Computed values

orthorhombic GaAuMg [Pnma, orthorhombic] by r²SCAN → interband part of Im ε(ω) at a photon energy of 0.5 eV 84, interband part of Im ε(ω) at a photon energy of 0.75 eV 74, interband part of Im ε(ω) at a photon energy of 1 eV 40, interband part of Im ε(ω) at a photon energy of 1.25 eV 36, interband part of Im ε(ω) at a photon energy of 1.5 eV 24, interband part of Im ε(ω) at a photon energy of 2 eV 13
orthorhombic PtY₄Se₃ [Cmmm, orthorhombic] by r²SCAN → D(EF) with spin-orbit interaction 0.56 per eV per atom
tetragonal Mo₃Nb [P4/mmm, tetragonal] by rSCAN (remark: doubtful: it includes the strain energy of another functional's geometry) → enthalpy of formation -0.09 eV per atom
monoclinic BaGeSiS₄ [P2₁/m, monoclinic], vacancy on the S sublattice (V(S)), crystallographic site 4f, (x, y, z) = (0.29, 0.5, 0.59) by r2SCAN+rVV10 with HSE06 band edges (remark: further charges may be stable) → ZPL position for hole capture by a center of charge -1 2.83 eV, structural relaxation energy after a defect of charge -1 captures a hole 0.92 eV, average phonon energy ⟨ħω⟩ for hole trapping at a defect of charge -1 27 meV, S (Huang–Rhys, lower bound) for h⁺ capture at q = -1 33.7, ΔEb (classical, nonradiative hole capture, q = -1) 0.98 eV, peak photon energy emitted if hole capture by the -1 charge state is radiative 1.90 eV
hexagonal Ni₂U [P6₃/mmc, hexagonal] by r²SCAN → theoretical density 13.78 g/cm3, energy relative to the most stable decomposition products 30 meV per atom, DOS(EF) 0.96 per eV per atom; vs observed: density = 13.46 g/cm³ (C14)
orthorhombic PtMg₂Sr [Cmcm, orthorhombic] by r²SCAN → rms Fermi velocity 0.52 ×10⁶ m/s, ω_log 11 meV, root-mean-square phonon energy ħω_2 weighted by electron–phonon coupling 16 meV, Eliashberg function moment 2∫ω α²F(ω) dω 100 meV², phonon energy at 50% of the integrated e-ph coupling strength λ 10 meV, maximum phonon energy 35 meV
orthorhombic Ag₄YCa [Cmmm, orthorhombic] by r²SCAN → interband part of Im ε(ω) at a photon energy of 0.5 eV 18, interband part of Im ε(ω) at a photon energy of 0.75 eV 16, interband part of Im ε(ω) at a photon energy of 1 eV 15, interband part of Im ε(ω) at a photon energy of 1.25 eV 20, interband part of Im ε(ω) at a photon energy of 1.5 eV 20, interband part of Im ε(ω) at a photon energy of 2 eV 13
tetragonal Zn₂CuPd₆ [P4₂/mnm, tetragonal] by r²SCAN → plasma frequency 4.19 eV, rms band velocity at the Fermi level 7.15 ×10⁵ m/s, product of resistivity and mean free path 20.5 ×10⁻¹⁶ Ω m², minimum unscreened plasma frequency 2.96 eV, maximum plasma frequency 4.69 eV, electrical resistivity times electron mean free path (ρ·λ) for transport along the best axis 16.5 ×10⁻¹⁶ Ω m²
orthorhombic RhLi₃H₆ [Pnma, orthorhombic] by r²SCAN → theoretical density 2.55 g/cm3
A15 trimolybdenum silicide (100) [Pm3̄n, cubic], terminated by a half-occupied layer of Mo, with Mo₂Si beneath by r²SCAN → surface energy σ 2.78 J m-2
rhombohedral Pd₂Te₇ [R3̄, rhombohedral] by r2SCAN+rVV10 → B0 64 GPa
monoclinic Al₄W₃Ge₂ [C2, monoclinic] by r²SCAN → B0 183 GPa